Computed values

crystal  space group  case  theory  remark  result
cubic Si11As4  F-43m  -  DFT-r2SCAN  -  bulk modulus 79 GPa
tetragonal Ba2FeF6  I4/mmm  spins ferromagnetic  vdW-DF-cx  doubtful: it includes the strain energy of another functional's geometry  energy of formation -3.41 eV per atom
Cs3(B12H12)Cl  R-3m  electrons  r²SCAN + spin-orbit coupling  -  highest power factor over relaxation time (with a coefficient of at least 100 microvolt per K, 300 K) 3.2 ×10¹⁰ W/(m K² s); highest power factor over relaxation time (with a coefficient of at least 100 microvolt per K, 600 K) 15 ×10¹⁰ W/(m K² s)
Ti2CoAl8  P4/mmm  -  G0W0@r²SCAN  -  lifetime of electrons at 2 eV by G0W0 4.5 fs; inelastic mean free path of electrons at 2 eV by G0W0 1.8 nm; inelastic mean free path of electrons at 5 eV by G0W0 0.8 nm; lifetime of holes at 2 eV by G0W0 6.6 fs; inelastic mean free path of holes at 2 eV by G0W0 2.1 nm